Calculated properties

compound & symmetry & method & result \\
\hline
Pu$_{2}$LaCs$_{3}$Te$_{6}$ & C2/m & r²SCAN+rVV10 & electrons per atom (filled shells, Cs 5p) 6.0; band centre from the valence band top (filled shells, Cs 5p) -8.71 eV; electrons per atom (filled shells, La 5d) 1.8; electrons per atom (filled shells, La 4f) 0.2; band centre from the valence band top (filled shells, La 4f) -1.07 eV; electrons per atom (filled shells, Pu 6d) 2.0 \\
Zn$_{2}$K$_{2}$O$_{3}$ & P2$_{1}$/c & r²SCAN & electrons per atom (filled shells, K 3p) 5.9; band centre from the valence band top (filled shells, K 3p) -12.70 eV; electrons per atom (filled shells, Zn 3d) 9.9; band centre from the valence band top (filled shells, Zn 3d) -4.90 eV; electrons per atom (filled shells, O 2p) 5.4; band centre from the valence band top (filled shells, O 2p) -1.94 eV \\